## tetragonal Sc4Au3Cu (P4/mmm), +0.75% (001) biaxial strain
r2SCAN results
volume: 19.0 Å³/atom

## orthorhombic In2TeMoO8 (Cmmm)
r²SCAN+SOC results
volume: 12.3 Å³/atom

## BaSrTe2O8 (P-3m1)
r2SCAN results
volume: 20.6 Å³/atom

## CaPbHgO2Cl2 (Cm)
r2SCAN results
volume: 20.9 Å³/atom